Calculated properties

Calculations on NiZnAl4 (I41/amd) with r2SCAN meta-GGA yield an interband ε2 (0.5 eV) of 48, an interband ε2 (0.75 eV) of 20, an interband ε2 (1 eV) of 8.0, an interband ε2 (1.25 eV) of 4.5, an interband ε2 (1.5 eV) of 3.4 and an interband ε2 (2 eV) of 6.4.
Calculations on cubic Au2HoIn (Fm-3m) with r2SCAN meta-GGA yield a states at the Fermi level of 0.38 per eV per atom.